First-principles data

We ran r²SCAN shifted to the HSE06 gap on rhombohedral In2O3 and found that its refractive index at 589 nm (E ⊥ c) is 2.10 and its real part of the refractive index for E ∥ c at 589 nm is 2.05. Experimentally, In2O3 (Ia-3) has a refractive index of 1.95 (at 1250 nm). Experimentally, In2O3 (cubic, Ia-3) has a refractive index of 2.093 (at 589 nm). When Cu3Na2O4 in C2/m, no. 12 is calculated with r²SCAN shifted to the HSE06 gap, the index of refraction at 589 nm approximately perpendicular to the bc-plane is 2.05, the refractive index for 589 nm light polarised parallel to the b-axis is 2.25 and the n at 589 nm along the indicatrix axis 5° from the crystallographic c axis is 2.62. When AlCsAs2O7 in P-1, no. 2 is calculated with r²SCAN shifted to the HSE06 gap, the refractive index at 589 nm in a direction 38° from the b axis is 1.70, the real part of the refractive index at 589 nm with the electric field 3° off the a axis is 1.70 and the n at 589 nm along the indicatrix axis 47° from the crystallographic c axis is 1.73. When InYTeS in R3m, no. 160 is calculated with r²SCAN+rVV10 shifted to the HSE06 gap, the refractive index at 589 nm (E ⊥ c) is 3.35 and the real part of the refractive index for E ∥ c at 589 nm is 3.84. We ran r²SCAN+rVV10 shifted to the HSE06 gap on C4H18N2O9P2Zn in P-1, no. 2 and found that its real part of the refractive index at 589 nm with the electric field 46° off the a axis is 1.54, its n at 589 nm along the indicatrix axis 43° from the crystallographic c axis is 1.56 and its refractive index at 589 nm in a direction 34° from the b axis is 1.56. We ran r²SCAN+rVV10 shifted to the HSE06 gap on NbS2Br2 in P-1 and found that its refractive index at 589 nm approximately along c* is 2.47, its refractive index at 589 nm in a direction 58° from the b axis is 2.64 and its real part of the refractive index at 589 nm with the electric field 28° off the a axis is 2.76. We ran r²SCAN shifted to the HSE06 gap on AgCsP2O6 in P2_1/c, no. 14 and found that its n at 589 nm along the indicatrix axis 9° from the crystallographic c axis is 1.62, its refractive index for 589 nm light polarised parallel to the b-axis is 1.62 and its index of refraction at 589 nm approximately perpendicular to the bc-plane is 1.64. We ran r²SCAN+rVV10 shifted to the HSE06 gap on PdH2Br6 in C2/c and found that its n at 589 nm along the indicatrix axis 30° from the crystallographic c axis is 2.57, its real part of the refractive index at 589 nm with the electric field 18° off the a axis is 4.45 and its refractive index for 589 nm light polarised parallel to the b-axis is 4.86. We ran r²SCAN+U shifted to the HSE06 gap on UCs2Br6Cl in R-3, no. 148 and found that its refractive index at 589 nm (E ⊥ c) is 0.91 and its real part of the refractive index for E ∥ c at 589 nm is 1.37. We ran r²SCAN+rVV10 shifted to the HSE06 gap on AlInS2 in C2/m, no. 12 and found that its refractive index at 589 nm approximately along c* is 2.74, its refractive index at 589 nm in a direction 3° from the b axis is 3.00 and its real part of the refractive index at 589 nm with the electric field 10° off the a axis is 3.26. We ran r²SCAN+rVV10 shifted to the HSE06 gap on USr2Na2Se6 in C2/m, no. 12 and found that its n at 589 nm along the indicatrix axis 9° from the crystallographic c axis is 2.65, its index of refraction at 589 nm approximately perpendicular to the bc-plane is 2.72 and its refractive index for 589 nm light polarised parallel to the b-axis is 2.81. We ran r²SCAN+U shifted to the HSE06 gap on Pd3NiK4O8 in C2/m, no. 12 and found that its refractive index at 589 nm approximately along c* is 2.20, its refractive index for 589 nm light polarised parallel to the b-axis is 2.62 and its real part of the refractive index at 589 nm with the electric field 6° off the a axis is 3.14. We ran r²SCAN shifted to the HSE06 gap with spin–orbit coupling on CaBiO4CF in Pcca, no. 54 and found that its refractive index na at 589 nm is 2.03, its refractive index for 589 nm light polarised parallel to the b-axis is 1.97 and its real part of the refractive index for E ∥ c at 589 nm is 2.02. We ran r²SCAN+rVV10 shifted to the HSE06 gap on ScPoI in Pmmn, no. 59 and found that its refractive index na at 589 nm is 3.52, its refractive index for 589 nm light polarised parallel to the b-axis is 4.14 and its real part of the refractive index for E ∥ c at 589 nm is 3.08. We ran r²SCAN+rVV10 shifted to the HSE06 gap on Ca(BC4N4)2·3H2O in P-1, no. 2 and found that its real part of the refractive index at 589 nm with the electric field 40° off the a axis is 1.55, its n at 589 nm along the indicatrix axis 39° from the crystallographic c axis is 1.58 and its RI (λ = 589 nm, close to the ac-plane normal) is 1.58. When SnErTlCl6 in P312, no. 149 is calculated with r²SCAN+rVV10 shifted to the HSE06 gap, the refractive index at 589 nm (E ⊥ c) is 1.98 and the real part of the refractive index for E ∥ c at 589 nm is 1.92. We ran r²SCAN shifted to the HSE06 gap on Mg2UO10P2 in C2/m, no. 12 and found that its n at 589 nm along the indicatrix axis 10° from the crystallographic c axis is 1.72, its refractive index for 589 nm light polarised parallel to the b-axis is 1.80 and its index of refraction at 589 nm approximately perpendicular to the bc-plane is 1.81. We ran r²SCAN shifted to the HSE06 gap on Nb2Ca4O9 in P2_1/c, no. 14 and found that its refractive index at 589 nm approximately along c* is 2.05, its real part of the refractive index at 589 nm with the electric field 4° off the a axis is 2.08 and its refractive index for 589 nm light polarised parallel to the b-axis is 2.10. When VBr2 in P-3m1 is calculated with r²SCAN+U+rVV10 shifted to the HSE06 gap, the refractive index at 589 nm (E ⊥ c) is 2.04 and the real part of the refractive index for E ∥ c at 589 nm is 1.96. When ZrTi2Ni4Sb4 in I-42m is calculated with r²SCAN shifted to the HSE06 gap, the refractive index at 589 nm (E ⊥ c) is 4.97 and the real part of the refractive index for E ∥ c at 589 nm is 4.73. When TlP2 in P2_1/c, no. 14 is calculated with r²SCAN+rVV10 shifted to the HSE06 gap, the n at 589 nm along the indicatrix axis 22° from the crystallographic c axis is 4.26, the refractive index for 589 nm light polarised parallel to the b-axis is 4.36 and the real part of the refractive index at 589 nm with the electric field 41° off the a axis is 4.82. When AgNa4TeO6 in C2/c, no. 15 is calculated with r²SCAN shifted to the HSE06 gap, the real part of the refractive index at 589 nm with the electric field 17° off the a axis is 1.87, the refractive index for 589 nm light polarised parallel to the b-axis is 1.98 and the n at 589 nm along the indicatrix axis 30° from the crystallographic c axis is 2.25. We ran r²SCAN+rVV10 shifted to the HSE06 gap on Rb2KEuCl6 in R-3m and found that its refractive index at 589 nm (E ⊥ c) is 1.58 and its real part of the refractive index for E ∥ c at 589 nm is 1.57. When DyTbNa2Te4 in P2/m, no. 10 is calculated with r²SCAN+rVV10 shifted to the HSE06 gap, the n(589 nm, E ⊥ ab) is 2.75, the refractive index for 589 nm light polarised parallel to the b-axis is 3.08 and the refractive index na at 589 nm is 3.08. We ran r²SCAN+rVV10 shifted to the HSE06 gap on PCl5 in C2/m and found that its n at 589 nm along the indicatrix axis 11° from the crystallographic c axis is 1.90, its real part of the refractive index at 589 nm with the electric field 21° off the a axis is 1.98 and its refractive index for 589 nm light polarised parallel to the b-axis is 2.03. Measurements on PCl5 (tetragonal, P4/n) find a refractive index of 1.674 (single crystal, at 589 nm, in the basal plane). We ran r²SCAN shifted to the HSE06 gap on WLu2O6 in C2/c, no. 15 and found that its refractive index for 589 nm light polarised parallel to the b-axis is 2.10, its real part of the refractive index for E ∥ c at 589 nm is 2.15 and its n(589 nm) for E ⊥ bc is 2.19. We ran r²SCAN+rVV10 shifted to the HSE06 gap on HgLiSCl in R3m, no. 160 and found that its refractive index at 589 nm (E ⊥ c) is 2.58 and its real part of the refractive index for E ∥ c at 589 nm is 1.98. We ran r²SCAN+rVV10 shifted to the HSE06 gap on Cs4AgAuSb2 in C2/m and found that its refractive index for 589 nm light polarised parallel to the b-axis is 2.74, its n at 589 nm along the indicatrix axis 40° from the crystallographic c axis is 3.70 and its real part of the refractive index at 589 nm with the electric field 40° off the a axis is 4.30. We ran r²SCAN shifted to the HSE06 gap on Np2RbF7 in Cmmm, no. 65 and found that its refractive index na at 589 nm is 1.56, its refractive index for 589 nm light polarised parallel to the b-axis is 1.54 and its real part of the refractive index for E ∥ c at 589 nm is 1.56. When Ba2LuB2O6Cl in P2_1/m, no. 11 is calculated with r²SCAN shifted to the HSE06 gap, the n at 589 nm along the indicatrix axis 37° from the crystallographic c axis is 1.73, the refractive index for 589 nm light polarised parallel to the b-axis is 1.79 and the real part of the refractive index at 589 nm with the electric field 31° off the a axis is 1.80. When Cs2Mg(SCN)4·2H2O in C2/c, no. 15 is calculated with r²SCAN+rVV10 shifted to the HSE06 gap, the n at 589 nm along the indicatrix axis 23° from the crystallographic c axis is 1.64, the refractive index for 589 nm light polarised parallel to the b-axis is 1.92 and the real part of the refractive index at 589 nm with the electric field 20° off the a axis is 1.99. We ran r²SCAN shifted to the HSE06 gap on CsO2 in C2/m and found that its refractive index for 589 nm light polarised parallel to the b-axis is 1.71, its n at 589 nm along the indicatrix axis 4° from the crystallographic c axis is 1.89 and its index of refraction at 589 nm approximately perpendicular to the bc-plane is 2.32.